We ran PBEsol+SOC on RuLaBa2O6 (P-1, #2) (16 GPa) (remark: not the ground state) and found that its net magnetic moment μ is 0.29 μB/atom.

We ran r²SCAN on FeGa2Se4 (P-42m) and found that its net magnetic moment μ is 0.00 μB/atom.

When RbLuO2 (R-3m) is calculated with r²SCAN, the net magnetic moment μ is 0.00 μB/atom.

When Y$_4$Co$_2$Cu (#8) is calculated with r²SCAN, the net magnetic moment μ is 0.10 μB/atom.

When Ta$_4$W$_3$Ru (#47) is calculated with r²SCAN, the net magnetic moment μ is 0.00 μB/atom.

When Mg$_3$Fe$_4$V$_6$O$_{24}$ (#2) is calculated with r²SCAN+U, the net magnetic moment μ is 0.00 μB/atom.

We ran r²SCAN on Hf$_6$C$_3$N$_4$ (#146) and found that its net magnetic moment μ is 0.00 μB/atom.

When WCr$_2$PtC (#123) (+0.5% (001) biaxial strain) is calculated with rMGGAC, the net magnetic moment μ is 0.00 μB/atom.

We ran r²SCAN on KCuZnF6 (Imma) and found that its net magnetic moment μ is 0.00 μB/atom.

When Ru5Si3 (Pbam) is calculated with r²SCAN, the net magnetic moment μ is 0.00 μB/atom.

When Pd4NiCoSn2 (Pmmm) is calculated with HISS, the net magnetic moment μ is 0.24 μB/atom.

When scandium aluminate (ScAlO$_3$) (#185) is calculated with r²SCAN, the net magnetic moment μ is 0.00 μB/atom.

We ran LDA on Nb$_6$Pd$_{16}$Al$_7$ (#225) and found that its net magnetic moment μ is 0.00 μB/atom.

We ran r²SCAN on Nb$_5$Mn$_3$ (#123) and found that its net magnetic moment μ is 0.00 μB/atom.

We ran r²SCAN on Ti$_4$GeSb$_2$ (#140) and found that its net magnetic moment μ is 0.00 μB/atom.

We ran r²SCAN on ScFe$_4$In (#216) and found that its net magnetic moment μ is 1.59 μB/atom.

We ran HSE on silver antimony sulfide (AgSbS$_2$) (#8) and found that its net magnetic moment μ is 0.00 μB/atom.

When HfTe (P4/nmm) is calculated with r²SCAN+rVV10, the net magnetic moment μ is 0.00 μB/atom.

When RuAsO$_4$ (#109) is calculated with r²SCAN, the net magnetic moment μ is 0.00 μB/atom.

We ran r²SCAN on HfZrFe2 (P4/mmm) and found that its net magnetic moment μ is 0.00 μB/atom.

When Fe$_3$Ir$_4$Si (#166) is calculated with r²SCAN, the net magnetic moment μ is 0.00 μB/atom.

When potassium octafluororhenate(VI) (K$_2$ReF$_8$) (#62) is calculated with r²SCAN, the net magnetic moment μ is 0.09 μB/atom.

When Cs2AuBr4 (P4/mmm) is calculated with r²SCAN+rVV10, the net magnetic moment μ is 0.00 μB/atom.

We ran r²SCAN on Ti$_4$C$_3$S (#194) and found that its net magnetic moment μ is 0.00 μB/atom.

When HgGaAsBr2 (Fddd) is calculated with r²SCAN+rVV10, the net magnetic moment μ is 0.00 μB/atom.

When SrRh$_2$O$_6$ (#162) is calculated with PBEsol+SOC, the net magnetic moment μ is 0.22 μB/atom.

When TaIr$_2$ (#62) is calculated with LDA, the net magnetic moment μ is 0.00 μB/atom.

When PdCrO$_2$ (#166) is calculated with RPBE (remark: in its own antiferromagnetic order), the net magnetic moment μ is 0.00 μB/atom.

When TiIrSiO$_6$ (#102) is calculated with r²SCAN+U, the net magnetic moment μ is 0.00 μB/atom.

We ran r²SCAN on BaLaSi$_2$ (#63) and found that its net magnetic moment μ is 0.00 μB/atom.

When K$_3$CeAs$_2$S$_8$ (#14) (same cell size and shape as K$_3$CeP$_2$S$_8$) is calculated with r²SCAN, the net magnetic moment μ is 0.07 μB/atom.

We ran TM on NiAuCo$_3$In (#187) and found that its net magnetic moment μ is 0.88 μB/atom.